DFT results

zinc-blende GaSb (F-43m), (110) surface | r2SCAN meta-GGA | surface energy 0.57 J/m²
CuAu<sub>3</sub>(001) (#59), t<sub>film</sub> = 9.8 Å | PET-OMat-S (machine-learned potential) | surface energy 0.79 J/m²
FeSn<sub>2</sub> (iron distannide) (#140), (110) facet | r2SCAN meta-GGA | surface energy 0.78 J/m²
InAgSeS(011) (#24) | r2SCAN meta-GGA | surface energy 0.37 J/m²